Sn2GaCa2 in C2/m was studied in DFT (r2SCAN), where its conventional cell volume (Z = 4) equals 539.8 Å³. Within SevenNet-0 (machine-learned potential), Pd5CuV2 in I4/mmm is found to have a conventional cell volume (Z = 2) of 232.4 Å³. AgBaTeBr in P4/nmm was studied in r2SCAN+rVV10, where its conventional cell volume (8 atoms) equals 241.3 Å³ and its volume per atom equals 30.16 Å³. 4H-SnS2 in P63mc was studied in r2SCAN+D3(BJ), where its conventional cell volume equals 137.9 Å³, its number of formula units Z equals 2 and its volume per atom equals 22.98 Å³. Al2Tc2Ge in P3m1 was studied in DFT (r2SCAN), where its conventional cell volume equals 80.75 Å³ and its number of atoms in the cell equals 5. half-Heusler TiCoSb in F-43m was studied in DFT (r2SCAN), where its conventional cell volume equals 200.8 Å³ and its number of formula units Z equals 4. Within PET-MAD-S 1.6 (machine-learned potential), InCuPd2 in P3m1 is found to have a conventional cell volume (12 atoms) of 194.3 Å³. Within rSCAN, half-Heusler PdYSb is found to have a conventional cell volume of 283.6 Å³ and a number of formula units Z of 4. Within DFT-PBEsol, MoRh4Pt4 in I4/mmm is found to have a conventional cell volume (Z = 2) of 257.2 Å³. Within r2SCAN+D3(BJ), Sr2SbAs5 in Cm is found to have a conventional cell volume of 426.2 Å³ and a number of atoms in the cell of 16. TiSrO3 in Amm2 was studied in rigid-ion Morse (force field) (remark: doubtful), where its conventional cell volume (10 atoms) equals 120.7 Å³ and its volume per atom equals 12.07 Å³. Within r2SCAN+U, Co3NiMgO8 in R3m is found to have a conventional cell volume (hexagonal axes, 39 atoms) of 395.9 Å³.